[r2SCAN with HSE06 band edges] defect chalcopyrite zinc selenogallate, Mn on the Zn site, under the most favorable growth conditions for the defect (remark: further charges may be stable): defect formation energy at the valence band maximum (q = -1) = 2.80 eV
[r2SCAN with HSE06 band edges] beta-dizinc pyrophosphate (space group C2/m, #12), interstitial Li, under the most favorable growth conditions for the defect (remark: further charges may be stable): defect formation energy at the valence band maximum (q = +1) = -2.06 eV
[r2SCAN+rVV10 with HSE06 band edges] tetragonal AgAlMg₂Te₄ (space group I4̄2m, #121), Te vacancy, under the most favorable growth conditions for the defect: defect formation energy at the valence band maximum (q = +2) = 1.15 eV, defect formation energy at the valence band maximum (q = +1) = 2.44 eV, defect formation energy at the valence band maximum (q = 0) = 2.65 eV, defect formation energy at the valence band maximum (q = -1) = 4.55 eV, defect formation energy at the valence band maximum (q = -2) = 7.05 eV, defect formation energy at the valence band maximum (q = -3) = 10.58 eV
[r2SCAN+rVV10 with HSE06 band edges] 2H-MoSe2 (space group P63/mmc), Ta on Mo's site, in the growth that favours it most: defect formation energy at the valence band maximum (q = 0) = 0.29 eV, defect formation energy at the valence band maximum (q = -1) = 0.38 eV
[r2SCAN with HSE06 band edges] Sr3Ga3SbSi2O14 (space group P321), N on O's site, site 6g at 0.09 0.22 0.77, in the growth that favours it most: defect formation energy at the valence band maximum (q = +2) = 0.02 eV, defect formation energy at the valence band maximum (q = 0) = 3.12 eV, defect formation energy at the valence band maximum (q = -1) = 5.82 eV
[r2SCAN with HSE06 band edges] monoclinic NdB₃O₆ (neodymium metaborate) (space group C2/c, #15), Co on the Nd site, under the most favorable growth conditions for the defect (remark: further charges may be stable): defect formation energy at the valence band maximum (q = +1) = 3.21 eV, defect formation energy at the valence band maximum (q = 0) = 3.15 eV, defect formation energy at the valence band maximum (q = -1) = 4.83 eV, defect formation energy at the valence band maximum (q = -2) = 10.27 eV, defect formation energy at the valence band maximum (q = -3) = 16.88 eV, defect formation energy at the valence band maximum (q = -4) = 22.56 eV
[r2SCAN with HSE06 band edges] AgMgGaF6 (space group P-31c), Pr on Ag's site, in the growth that favours it most (remark: further charges may be stable): defect formation energy at the valence band maximum (q = +2) = -1.09 eV
[r2SCAN with HSE06 band edges] rhombohedral DyO₂Rb (space group R3̄m, #166), C on the O site, under the most favorable growth conditions for the defect (remark: further charges may be stable): defect formation energy at the valence band maximum (q = +4) = -4.01 eV, defect formation energy at the valence band maximum (q = +1) = 2.75 eV, defect formation energy at the valence band maximum (q = 0) = 4.85 eV, defect formation energy at the valence band maximum (q = -1) = 8.28 eV, defect formation energy at the valence band maximum (q = -2) = 12.42 eV
[r2SCAN with HSE06 band edges] monoclinic Mo₂O₉Zn₃ (space group P2₁/m, #11), O vacancy, Wyckoff 2e, fractional coordinates (0.34, 0.25, 0.74), defect formation energy minimized over allowed chemical potentials (remark: further charges may be stable): defect formation energy at the valence band maximum (q = +2) = -2.73 eV, defect formation energy at the valence band maximum (q = +1) = -0.11 eV, defect formation energy at the valence band maximum (q = 0) = 2.46 eV, defect formation energy at the valence band maximum (q = -1) = 6.32 eV
[r2SCAN with HSE06 band edges] trigonal Ba₃N₈O₆P₆ (space group P3̄, #147), Sm on the Ba site, 1a position, fractional coordinates 0, 0, 0, equilibrated with the crystal's decomposition phases: defect formation energy at the valence band maximum (q = 0) = 2.83 eV, defect formation energy at the valence band maximum (q = -1) = 5.61 eV, defect formation energy at the valence band maximum (q = -2) = 10.34 eV, defect formation energy at the valence band maximum (q = -3) = 13.47 eV
[r2SCAN+rVV10 with HSE06 band edges] trigonal CdHgTe₂ (space group P3m1, #156), N on the Te site, Wyckoff position 1a at (0, 0, 0.37), chemical potentials most favourable to the defect: defect formation energy at the valence band maximum (q = +1) = 4.60 eV, defect formation energy at the valence band maximum (q = 0) = 4.03 eV, defect formation energy at the valence band maximum (q = -1) = 4.07 eV
[r2SCAN+rVV10 with HSE06 band edges] tetragonal Mg₂SeTe (space group I4̄2d, #122), Mn on the Mg site, under the most favorable growth conditions for the defect (remark: further charges may be stable): defect formation energy at the valence band maximum (q = -1) = 3.90 eV
[r2SCAN+rVV10 with HSE06 band edges] monoclinic GaLaTe₂ (space group P2₁/m, #11), I on the Te site, Wyckoff 2e, fractional coordinates (0.7, 0.25, 0.42), defect formation energy minimized over allowed chemical potentials: defect formation energy at the valence band maximum (q = +1) = -0.28 eV, defect formation energy at the valence band maximum (q = 0) = 1.23 eV
[r2SCAN with HSE06 band edges] monoclinic B₆F₂O₁₁Sr₃ (space group P2₁, #4), Sr vacancy, Wyckoff position 2a at (0.44, 0.64, 0.47), chemical potentials most favourable to the defect: defect formation energy at the valence band maximum (q = +1) = 4.92 eV, defect formation energy at the valence band maximum (q = -1) = 5.83 eV, defect formation energy at the valence band maximum (q = -2) = 8.14 eV
[r2SCAN with HSE06 band edges] PrHo3S6 (space group P21/m), Mg on Pr's site, in the growth that favours it most: defect formation energy at the valence band maximum (q = +1) = 1.12 eV, defect formation energy at the valence band maximum (q = -1) = 2.05 eV
[r2SCAN with HSE06 band edges] monoclinic AsCsO₄Pb (space group P2₁/m, #11), O vacancy, Wyckoff 2e, fractional coordinates (0.91, 0.25, 0.69), defect formation energy minimized over allowed chemical potentials (remark: further charges may be stable; From another starting structure this defect rearranged the whole cell, so a lower form exists, its energies are upper limits, and its levels may be wrong): defect formation energy at the valence band maximum (q = +1) = -0.78 eV, defect formation energy at the valence band maximum (q = 0) = 0.19 eV
[r2SCAN+rVV10 with HSE06 band edges] Ba3Sr3Sb2N2 (space group P63/mmc), Li on Sr's site, in the growth that favours it most: defect formation energy at the valence band maximum (q = +1) = 1.61 eV, defect formation energy at the valence band maximum (q = 0) = 1.35 eV, defect formation energy at the valence band maximum (q = -1) = 1.35 eV
[r2SCAN with HSE06 band edges] hexagonal B₆BrCs₃H₁₂Se₄ (space group P6₃mc, #186), N on the Se site, equilibrated with the material's decomposition phases, lattice site 6c (0.23, 0.77, 0.6): defect formation energy at the valence band maximum (q = 0) = 2.25 eV, defect formation energy at the valence band maximum (q = -1) = 4.58 eV
[r2SCAN with HSE06 band edges] cubic zinc thioindate (space group Fd3̄m, #227), antisite In on the Zn sublattice, under the most favorable growth conditions for the defect: defect formation energy at the valence band maximum (q = +1) = -1.82 eV, defect formation energy at the valence band maximum (q = 0) = 0.53 eV, defect formation energy at the valence band maximum (q = -1) = 2.92 eV
[r2SCAN+rVV10 with HSE06 band edges] Bi2O2(TeO3) (space group Aem2), Sn on Bi's site, site 4c at 0.38 0.25 0.48, in the growth that favours it most: defect formation energy at the valence band maximum (q = -1) = 3.87 eV
[r2SCAN with HSE06 band edges] tetragonal Hf₂O₅Se₂Y₂ (space group I4/mmm, #139), N on the Se site, under the most favorable growth conditions for the defect (remark: further charges may be stable): defect formation energy at the valence band maximum (q = +1) = 3.73 eV, defect formation energy at the valence band maximum (q = 0) = 3.28 eV, defect formation energy at the valence band maximum (q = -1) = 4.02 eV
[r2SCAN with HSE06 band edges] alpha-aluminum(III) oxide, interstitial C, under the most favorable growth conditions for the defect (remark: further charges may be stable): defect formation energy at the valence band maximum (q = +1) = 5.40 eV, defect formation energy at the valence band maximum (q = -1) = 14.27 eV, defect formation energy at the valence band maximum (q = -2) = 19.88 eV
[r2SCAN with HSE06 band edges] bismuth platinate pyrochlore, interstitial Pt, in equilibrium with the competing phases the host would decompose into: defect formation energy at the valence band maximum (q = +4) = 4.79 eV, defect formation energy at the valence band maximum (q = +2) = 3.81 eV, defect formation energy at the valence band maximum (q = -1) = 7.39 eV, defect formation energy at the valence band maximum (q = -2) = 8.60 eV, defect formation energy at the valence band maximum (q = -3) = 10.07 eV
[r2SCAN with HSE06 band edges] monoclinic Cu₂Se₃Ti (space group C2/m, #12), N on the Se site, 4i site at (0.09, 0, 0.84), under the growth conditions most favorable for the defect: defect formation energy at the valence band maximum (q = 0) = 2.08 eV, defect formation energy at the valence band maximum (q = -1) = 2.10 eV
[r2SCAN+rVV10 with HSE06 band edges] Sb2AsS2 (space group C2/m), N on S's site, site 4i at 0.4 0 0.07, in the growth that favours it most: defect formation energy at the valence band maximum (q = 0) = 2.26 eV, defect formation energy at the valence band maximum (q = -1) = 2.26 eV
[r2SCAN with HSE06 band edges] monoclinic Cs₃O₈P₂Y (space group P2₁, #4), Cs vacancy, Wyckoff position 2a at (0.01, 0, 0.3), chemical potentials most favourable to the defect (remark: further charges may be stable): defect formation energy at the valence band maximum (q = 0) = 1.45 eV, defect formation energy at the valence band maximum (q = -1) = 2.98 eV
[r2SCAN with HSE06 band edges] cubic Cd₃MgO₄ (space group P4̄3m, #215), Li on the Mg site, under the most favorable growth conditions for the defect (remark: further charges may be stable): defect formation energy at the valence band maximum (q = 0) = 1.84 eV, defect formation energy at the valence band maximum (q = -1) = 2.43 eV
[r2SCAN with HSE06 band edges] orthorhombic perovskite yttrium orthocobaltite, interstitial Y, in equilibrium with the competing phases the host would decompose into (remark: further charges may be stable): defect formation energy at the valence band maximum (q = +3) = 3.67 eV
[r2SCAN with HSE06 band edges] monoclinic B₁₀H₄K₄O₁₉ (space group C2/c, #15), Ge on the B site, 8f position, fractional coordinates 0.04, 0.34, 0.83, synthesis conditions most favouring the defect: defect formation energy at the valence band maximum (q = 0) = 2.91 eV, defect formation energy at the valence band maximum (q = -1) = 6.97 eV
[r2SCAN with HSE06 band edges] tetragonal LaVO4 (space group I41/amd), interstitial V, in the growth that favours it most: defect formation energy at the valence band maximum (q = +5) = -9.34 eV, defect formation energy at the valence band maximum (q = +4) = -8.93 eV, defect formation energy at the valence band maximum (q = +3) = -7.07 eV, defect formation energy at the valence band maximum (q = +2) = -5.40 eV, defect formation energy at the valence band maximum (q = 0) = 1.97 eV
[r2SCAN with HSE06 band edges] orthorhombic SiO₂ (silicon(IV) oxide) (space group C222₁, #20), O vacancy, growth environment most conducive to this defect, lattice site 8c (0.16, 0.22, 0.95) (remark: further charges may be stable; From another starting structure this defect rearranged the whole cell, so a lower form exists, its energies are upper limits, and its levels may be wrong): defect formation energy at the valence band maximum (q = +1) = -0.28 eV, defect formation energy at the valence band maximum (q = 0) = 1.10 eV
[r2SCAN+rVV10 with HSE06 band edges] TlSbP2S6 (space group P21), Sb vacancy, in the growth that favours it most: defect formation energy at the valence band maximum (q = +3) = 1.19 eV, defect formation energy at the valence band maximum (q = +1) = 1.30 eV, defect formation energy at the valence band maximum (q = -1) = 2.58 eV, defect formation energy at the valence band maximum (q = -3) = 4.36 eV, defect formation energy at the valence band maximum (q = -4) = 6.88 eV, defect formation energy at the valence band maximum (q = -5) = 9.61 eV